Calculations on MoPt6Cu (P4/mmm, No. 123) with r²SCAN yield an average Bader volume of Mo of 11.8 Å^3, an average Bader volume of Pt of 16.0 Å^3 and an average Bader volume of Cu of 10.4 Å^3.